Calculated properties

According to DFT (LDA), Cs2KMoBr3F3 [Fmm2, No. 42] (remark: another spin order may be lower) has a magnetic moment of 3.0 μB/formula unit.
At the DFT-r2SCAN level, DyBi2O4I [P4/mmm, No. 123] (remark: 4f moments left out) shows a magnetic moment of 0.00 μB per formula unit.